Computed values

compound  space group  system  functional  remark  formation energy [eV]
NbZrHf₂N₄  Pmm2  Nb_Hf⁰ center (site 2 of 2), 32-atom supercell, referenced to the pure elements  r²SCAN  doubtful  1.4